Y₂SiAt₂ (R3̄m, rhombohedral) was studied in r2SCAN with spin–orbit coupling, where its r2SCAN gap with the coupling equals 0.00 eV.
C₂₀H₂₀N₄ (P1̄, triclinic) was studied in r2SCAN with spin–orbit coupling, where its r2SCAN gap with the coupling equals 2.76 eV.
Within r2SCAN with spin–orbit coupling, CsLa(CO₃)₂ (C2/c, monoclinic) is found to have a r2SCAN gap with the coupling of 4.83 eV.
Within r2SCAN with spin–orbit coupling, C₁₀H₁₂Br₁₀S₈ (P1̄, triclinic) is found to have a r2SCAN gap with the coupling of 1.35 eV.
C₂₄H₁₆Cl₂Cu₂N₂O₂ (P1̄, triclinic) was studied in r2SCAN with spin–orbit coupling, where its r2SCAN gap with the coupling equals 0.92 eV.
Na₃Pb₂PaTe₆ (C2/m, monoclinic) was studied in r2SCAN with spin–orbit coupling, where its r2SCAN gap with the coupling equals 0.94 eV.
Within r2SCAN with spin–orbit coupling, CsK₂LaCl₆ (R3, rhombohedral) is found to have a r2SCAN gap with the coupling of 5.17 eV.
Within r2SCAN with spin–orbit coupling, La₂Ce₂O₅Se₂ (I4/mmm, tetragonal) is found to have a r2SCAN gap with the coupling of 0.66 eV.
Ba₃In₂WO₉ (Immm, orthorhombic) was studied in r2SCAN with spin–orbit coupling, where its r2SCAN gap with the coupling equals 2.80 eV.
Sr2AgCuSe2F2 (P-4m2) was studied in r2SCAN with spin–orbit coupling, where its r2SCAN gap with the coupling equals 1.47 eV.
Within r2SCAN with spin–orbit coupling, magnesium selenide (Pm3̄n, cubic) is found to have a r2SCAN gap with the coupling of 2.96 eV. Experimentally, MgSe (zinc blende, F-43m) has a band gap of 4.05 eV (300 K).
Na₅H₇S₄O₁₈ (P1̄, triclinic) was studied in r2SCAN with spin–orbit coupling, where its r2SCAN gap with the coupling equals 6.19 eV.
Within r2SCAN with spin–orbit coupling, Rb₃Na₃MgBr₈ (R3̄m, rhombohedral) is found to have a r2SCAN gap with the coupling of 4.61 eV.
Within r2SCAN with spin–orbit coupling, PbBi2S4 (Pnma) is found to have a r2SCAN gap with the coupling of 0.82 eV.
Within r2SCAN with spin–orbit coupling, Rb₂CuInCl₆ (Fm3̄m, cubic) is found to have a r2SCAN gap with the coupling of 0.11 eV.
Zn₃GaRhO₆ (R3m, rhombohedral) was studied in r2SCAN with spin–orbit coupling, where its r2SCAN gap with the coupling equals 0.85 eV.